First-principles data

## MnTeS (space group #156)
r²SCAN+rVV10 results
net magnetization: 1.03 μB/atom

## LiNbO3-type ZnTiO3 (space group R3c), +3% biaxial strain in the (0001) plane
WC results
calculated bandgap: 2.90 eV
observed: unstrained ZnTiO3 (R-3): band gap 3.1 eV